Y5CoPd4 (P4/mmm) by r2SCAN -> cell volume V (10 atoms) 210.7 Å³, volume per atom 21.07 Å³